Ba₂CuAgCd₂S₅ [Cm, monoclinic], +2.25% (001) biaxial strain by MACE-MPA-0+D3(BJ) (machine-learned potential) -> lowest Γ-point phonon frequency excluding acoustic modes (imaginary reported as negative) 39.66 cm^-1
copper selenophosphate [I-42m, tetragonal], Zn at the Cu position (ZnCu), 4d site at (0, 0.5, 0.25) by r²SCAN with HSE06 band edges (remark: further charges may be stable) -> (+/0) donor level above the valence band 0.93 eV, (+/0) donor level below the conduction band 0.02 eV